Computed values

## Sr3Ta6Si4O26 (space group P-62m), electrons
r2SCAN + spin-orbit coupling results
Seebeck coefficient at 300 K (doping 1e+18 per cm³): -639 μV/K
Seebeck coefficient at 300 K (doping 1e+19 per cm³): -441 μV/K
Seebeck coefficient at 300 K (doping 1e+20 per cm³): -242 μV/K
Seebeck coefficient at 300 K (doping 1e+21 per cm³): -40 μV/K

## MoAl2Sr3O9 (space group P-3m1), positive charge carriers (holes)
HSE06 + spin-orbit coupling results
Seebeck coefficient at 300 K (doping 1e+18 per cm³): 591 μV/K
Seebeck coefficient at 300 K (doping 1e+19 per cm³): 396 μV/K
Seebeck coefficient at 300 K (doping 1e+20 per cm³): 222 μV/K
Seebeck coefficient at 300 K (doping 1e+21 per cm³): 125 μV/K

## SrZnBi2 (space group I4/mmm), holes
r2SCAN + spin-orbit coupling results
remark: The undoped crystal's own electrons and holes change the coefficient by 10 μV/K or more up to 10²⁰ per cm³ at 300 K, up to 10²¹ at 600 K and up to 10²¹ at 900 K, and the second set's often at heavier doping and lower temperature too. Those values, of which some even have their sign reversed, hang on the overlap, and on giving electrons and holes the same relaxation time. r2SCAN can close a real gap. HSE06 gives these bands no gap
Seebeck coefficient at 300 K (doping 1e+18 per cm³): -33 μV/K
Seebeck coefficient at 300 K (doping 1e+19 per cm³): -30 μV/K
Seebeck coefficient at 300 K (doping 1e+20 per cm³): -6 μV/K
Seebeck coefficient at 300 K (doping 1e+21 per cm³): 31 μV/K

## In2Se5 (space group Cc), holes
r2SCAN + spin-orbit coupling results
Seebeck coefficient at 300 K (doping 1e+18 per cm³): 593 μV/K
Seebeck coefficient at 300 K (doping 1e+19 per cm³): 395 μV/K
Seebeck coefficient at 300 K (doping 1e+20 per cm³): 204 μV/K
Seebeck coefficient at 300 K (doping 1e+21 per cm³): 64 μV/K

## Rb3VO8C (space group Cm), conduction-band electrons
HSE06 + spin-orbit coupling results
remark: The electrons are so heavy that they may hop rather than move in bands, which the calculation assumes
Seebeck coefficient at 300 K (doping 1e+18 per cm³): -714 μV/K
Seebeck coefficient at 300 K (doping 1e+19 per cm³): -516 μV/K
Seebeck coefficient at 300 K (doping 1e+20 per cm³): -319 μV/K
Seebeck coefficient at 300 K (doping 1e+21 per cm³): -129 μV/K

## ordered Sr0.5Ca1.5Si (space group Pmc21), positive charge carriers (holes)
r2SCAN + spin-orbit coupling results
remark: The undoped crystal's own electrons and holes change the coefficient by 10 μV/K or more up to 10¹⁸ per cm³ at 600 K and up to 10¹⁹ at 900 K, and the second set's often at heavier doping and lower temperature too. Those values, of which some even have their sign reversed, hang on the gap, and on giving electrons and holes the same relaxation time. r2SCAN usually makes a gap too narrow. HSE06 gives these bands a gap of 0.81 eV
Seebeck coefficient at 300 K (doping 1e+18 per cm³): 517 μV/K
Seebeck coefficient at 300 K (doping 1e+19 per cm³): 321 μV/K
Seebeck coefficient at 300 K (doping 1e+20 per cm³): 147 μV/K
Seebeck coefficient at 300 K (doping 1e+21 per cm³): 50 μV/K

## SnMgCu2S4 (space group I-42m), positive charge carriers (holes)
r2SCAN + spin-orbit coupling results
remark: The undoped crystal's own electrons and holes change the coefficient by 10 μV/K or more up to 10¹⁸ per cm³ at 600 K and up to 10¹⁹ at 900 K, and the second set's often at heavier doping and lower temperature too. Those values, of which some even have their sign reversed, hang on the gap, and on giving electrons and holes the same relaxation time. r2SCAN usually makes a gap too narrow. HSE06 gives these bands a gap of 1.47 eV
Seebeck coefficient at 300 K (doping 1e+18 per cm³): 584 μV/K
Seebeck coefficient at 300 K (doping 1e+19 per cm³): 389 μV/K
Seebeck coefficient at 300 K (doping 1e+20 per cm³): 214 μV/K
Seebeck coefficient at 300 K (doping 1e+21 per cm³): 84 μV/K

## 2H-NiBaO3, positive charge carriers (holes)
r2SCAN+U + spin-orbit coupling results
Seebeck coefficient at 300 K (doping 1e+18 per cm³): 732 μV/K
Seebeck coefficient at 300 K (doping 1e+19 per cm³): 534 μV/K
Seebeck coefficient at 300 K (doping 1e+20 per cm³): 339 μV/K
Seebeck coefficient at 300 K (doping 1e+21 per cm³): 167 μV/K

## PbCuTm (space group P63mc), conduction-band electrons
HSE06 hybrid DFT results
Seebeck coefficient at 300 K (doping 1e+18 per cm³): -10 μV/K
Seebeck coefficient at 300 K (doping 1e+19 per cm³): -10 μV/K
Seebeck coefficient at 300 K (doping 1e+20 per cm³): -10 μV/K
Seebeck coefficient at 300 K (doping 1e+21 per cm³): -10 μV/K

## Mg3SrSi2 (space group C2/m), conduction-band electrons
HSE06 + spin-orbit coupling results
Seebeck coefficient at 300 K (doping 1e+18 per cm³): 12 μV/K
Seebeck coefficient at 300 K (doping 1e+19 per cm³): 12 μV/K
Seebeck coefficient at 300 K (doping 1e+20 per cm³): 13 μV/K
Seebeck coefficient at 300 K (doping 1e+21 per cm³): 26 μV/K

## W2BaTeO9 (space group P21), positive charge carriers (holes)
r2SCAN + spin-orbit coupling results
remark: The holes are so heavy that they may hop rather than move in bands, which the calculation assumes
Seebeck coefficient at 300 K (doping 1e+18 per cm³): 704 μV/K
Seebeck coefficient at 300 K (doping 1e+19 per cm³): 506 μV/K
Seebeck coefficient at 300 K (doping 1e+20 per cm³): 308 μV/K
Seebeck coefficient at 300 K (doping 1e+21 per cm³): 117 μV/K

## GaCdNd (space group P-62m), conduction-band electrons
HSE06 hybrid DFT results
Seebeck coefficient at 300 K (doping 1e+18 per cm³): -13 μV/K
Seebeck coefficient at 300 K (doping 1e+19 per cm³): -13 μV/K
Seebeck coefficient at 300 K (doping 1e+20 per cm³): -12 μV/K
Seebeck coefficient at 300 K (doping 1e+21 per cm³): -14 μV/K